Simulation summary

[r2SCAN+rVV10] C13H11N3O7 in P2_1, no. 4: energy above hull = 389 meV/atom, cohesive energy = 4.97 eV/atom, density = 1.66 g/cm³
[r2SCAN+U] TaRhMnO6 in P4_2nm, no. 102: energy above hull = 22 meV/atom, density = 7.62 g/cm³, formation energy with spin-orbit coupling = -2.139 eV/atom
[r2SCAN+U+rVV10] VSrTl2Cl6 in R-3, no. 148: energy above hull = 46 meV/atom, density = 4.52 g/cm³, formation energy with spin-orbit coupling = -1.738 eV/atom
[r2SCAN+rVV10] C10H10Cl4N4Zn in C2/c, no. 15: energy above hull = 226 meV/atom, cohesive energy = 4.63 eV/atom, density = 1.89 g/cm³
[DFT (r2SCAN)] CuLi3S2 in Ibam, no. 72: energy above hull = 7 meV/atom, cohesive energy = 3.60 eV/atom, density = 2.57 g/cm³
[r2SCAN+rVV10] KPaPuS4 in Imma: energy above hull = 106 meV/atom, cohesive energy = 5.27 eV/atom, density = 5.00 g/cm³, formation energy with spin-orbit coupling = -1.855 eV/atom
[r2SCAN+rVV10] ZnO2F2 in P2/c, no. 13: energy above hull = 60 meV/atom, cohesive energy = 3.37 eV/atom, density = 3.36 g/cm³
[r2SCAN+rVV10] LuK3P2 in Ibam, no. 72: energy above hull = 21 meV/atom, cohesive energy = 3.23 eV/atom, density = 3.00 g/cm³
[DFT (r2SCAN)] orthorhombic CuTa2O6 in Pmmm: energy above hull = 6 meV/atom, cohesive energy = 6.66 eV/atom, density = 8.15 g/cm³, formation energy with spin-orbit coupling = -2.565 eV/atom
[DFT (r2SCAN)] CsMnS3C3N3 in P2_1/c, no. 14: energy above hull = 175 meV/atom, cohesive energy = 4.82 eV/atom, density = 2.42 g/cm³
[r2SCAN+rVV10] AuRb5Br4 in I4/mmm, no. 139: energy above hull = 27 meV/atom, cohesive energy = 3.00 eV/atom, density = 3.90 g/cm³, formation energy with spin-orbit coupling = -1.597 eV/atom
[r2SCAN+rVV10] PaLa2Cs2Se6 in C2/m, no. 12: energy above hull = 23 meV/atom, cohesive energy = 4.97 eV/atom, density = 4.99 g/cm³, formation energy with spin-orbit coupling = -1.964 eV/atom
[DFT (r2SCAN)] BaY4Si3O13 in P63: energy above hull = 23 meV/atom, cohesive energy = 6.84 eV/atom, density = 4.85 g/cm³
[r2SCAN+U] Sn2Fe3Li5O10 in P-1, no. 2: energy above hull = 25 meV/atom, density = 5.07 g/cm³, formation energy with spin-orbit coupling = -1.932 eV/atom
[DFT (r2SCAN)] AcAuSbH in P3m1: energy above hull = 0.0 meV/atom, cohesive energy = 3.82 eV/atom, density = 10.08 g/cm³, formation energy with spin-orbit coupling = -0.869 eV/atom
[r2SCAN+rVV10] ScRbPo2 in R-3m, no. 166: energy above hull = 0.0 meV/atom, cohesive energy = 3.68 eV/atom, density = 6.30 g/cm³, formation energy with spin-orbit coupling = -1.101 eV/atom
[DFT (r2SCAN)] ThCu2Na2S4 in C2/m, no. 12: energy above hull = 28 meV/atom, cohesive energy = 4.41 eV/atom, density = 4.70 g/cm³, formation energy with spin-orbit coupling = -1.330 eV/atom
[r2SCAN+rVV10] AgCs2Cl3 in Pnma, no. 62: energy above hull = 6 meV/atom, cohesive energy = 3.23 eV/atom, density = 3.94 g/cm³
[DFT (r2SCAN)] SrZr4(PO4)6 in R-3: energy above hull = 0.0 meV/atom, cohesive energy = 6.26 eV/atom, density = 3.28 g/cm³ [measured: Sr0.5Zr2(PO4)3 (alloy, R-3): density = 3.33 g/cm³ (ceramic, X-ray density, XRD Rietveld refinement)]
[r2SCAN+rVV10] monoammine yttrium borohydride in Cmc2_1, no. 36: energy above hull = 8 meV/atom, cohesive energy = 3.51 eV/atom, density = 1.45 g/cm³
[r2SCAN+rVV10] Ga2SrTe4 in I422, no. 97: energy above hull = 11 meV/atom, cohesive energy = 3.44 eV/atom, density = 5.38 g/cm³, formation energy with spin-orbit coupling = -0.858 eV/atom
[r2SCAN+U] Li2Mg2MnFeP4O16 in P1, no. 1: energy above hull = 10 meV/atom, density = 3.29 g/cm³
[DFT (r2SCAN)] AlGaIr2Fe2Ti2 in P-4m2, no. 115: energy above hull = 23 meV/atom, cohesive energy = 5.62 eV/atom, density = 10.85 g/cm³, formation energy with spin-orbit coupling = -0.689 eV/atom
[r2SCAN+rVV10] C16H8F8I4S2 in P-1, no. 2: energy above hull = 344 meV/atom, cohesive energy = 4.60 eV/atom, density = 2.83 g/cm³, formation energy with spin-orbit coupling = -0.361 eV/atom